Task: estimate the r²SCAN result for tetragonal Co5Fe3 in P4/mmm, No. 123.
Answer: volume of the unit cell 90.40 Å³ and number of atoms in the cell 8

Task: estimate the GGA-PBEsol result for rhombohedral Ta2LiKO6 in R3, No. 146.
Answer: cell volume (hexagonal axes) 369.6 Å³ and number of formula units Z 3